r²SCAN gives Al$_{2}$GeO$_{5}$ in Cmcm (at 300 K) a median phonon mean free path for heat conduction of 64 nm, a median v$_{g}$ of heat-carrying phonons of 4.6 km/s and a median lifetime of heat-carrying phonons of 11 ps.
r²SCAN predicts that Zn2Si2SbAs3 in C2 has a r2SCAN Boltzmann-transport lattice thermal conductivity κ$_{l}$ along the best-conducting direction at room temperature of 17.44 W/mK.
r²SCAN gives BaH$_{2}$ in Pnma an average partial charge on barium by Bader partitioning of 1.43 e and an average partial charge on hydrogen by Bader partitioning of -0.72 e.
r²SCAN gives a-Ni$_{50}$Ta$_{20}$B$_{30}$ (remark: a learned potential made the glass; not converged) a Seebeck coefficient (300 K) of 0.5 uV/K.
r2SCAN+rVV10 predicts that La2YZrAs4 in P2/m has a volume per atom of 25.4 Å³ per atom.
r2SCAN+rVV10 gives Cs2GeSe3 in C2/m a linear pressure coefficient of E$_{g}$ of 20.8 meV/GPa, a theoretical change in band gap per unit volumetric strain of -0.30 eV, a theoretical rate of change of the minimum vertical gap with the natural logarithm of volume of -0.73 eV and a B of 14.7 GPa.
Boltzmann equation in the hybrid HSE06 predicts that Ba$_{3}$Si$_{6}$O$_{12}$N$_{2}$ in P-3 (temperature: 300) has an average κ$_{L}$ at room temperature (HSE06, BTE) of 2.42 W/mK, a lowest directional lattice thermal conductivity at room temperature from the Boltzmann transport equation with HSE06 of 1.62 W/mK, a ratio of maximum to minimum directional lattice thermal conductivity at room temperature from the Boltzmann transport equation with HSE06 of 1.75, a mean relative phonon linewidth at room temperature (BTE, HSE06) of 1.97 % and a wave-like tunneling fraction of κ$_{L}$ at room temperature from the Boltzmann transport equation with HSE06 of 15.18 %.
r2SCAN+rVV10 predicts that rhombohedral BS has a ΔH$_{f}$ of -0.49 eV per atom.